r²SCAN gives CsHf5N6 in R-3m a net moment per formula unit of 0.00 μB.
r²SCAN predicts that KCa$_4$(BO$_3$)$_3$ in Amm2 has a magnetic moment per formula unit of 0.00 μB.
r²SCAN+rVV10 predicts that CdFeSn in P4/nmm has a net moment per formula unit of 0.00 μB.
r²SCAN gives K2Y2NpO6 in C2/m a total spin moment of 0.00 μB/formula unit.
r²SCAN+rVV10 gives BaCaNi3 in P3m1 a total magnetic moment of 0.47 μB per formula unit.
HSE predicts that Zr$_7$TiMo$_4$O$_{16}$(PO$_4$)$_8$ in P1 has a magnetic moment of 0.00 μB per formula unit.
GGA-PBEsol gives HfMo2VO8 in P-4m2 (remark: another spin order may be lower) a magnetic moment of 1.06 μB per formula unit.
GGA-PBEsol gives Hf$_2$Zr$_3$Ge$_5$ in R$\bar{3}$m a total spin moment of 0.00 μB per formula unit.